Simulation summary

Crystal & Symmetry & Theory & Permittivity at 633 nm (ε1) & Permittivity at 633 nm (ε2) \\
\hline
ScHf$_4$Zn$_5$ & #123 & r2SCAN & 4.6 & 26 \\
RbInTe & #63 & r2SCAN+rVV10 & 6.6 & 0.91 \\
Zr$_2$Ta$_2$Rh & #139 & r2SCAN & -3.9 & 23 \\
ScNi3Ga2 & P6/mmm & r2SCAN & -3.2 & 12 \\
LaIr$_3$Ga$_4$ & #123 & r2SCAN & -0.12 & 20 \\
Ti$_2$AlSn & #119 & r2SCAN & 2.1 & 20 \\
Cu$_2$Co$_3$PdSe$_8$ & #160 & r2SCAN & 4.1 & 19 \\
Mn$_6$Si$_2$B & #189 & r2SCAN & 0.81 & 20 \\
Pd$_5$PtAg$_4$ & #123 & r2SCAN & -9.5 & 16 \\
V$_2$MoGe & #131 & r2SCAN & 4.7 & 36 \\
Cu2Al5 & C2/c & r2SCAN & -22 & 42 \\
MgNi & #221 & r2SCAN & -8.2 & 11 \\
Ca$_3$Al$_2$Si$_4$ & #12 & r2SCAN & 12 & 21 \\
Sc$_7$As$_2$Te$_2$ & #44 & r2SCAN & 3.0 & 11 \\
SrRh$_5$P$_3$ & #63 & r2SCAN & 4.8 & 23 \\
Ti$_2$Ni$_2$Cu$_3$ & #12 & r2SCAN & 14 & 24 \\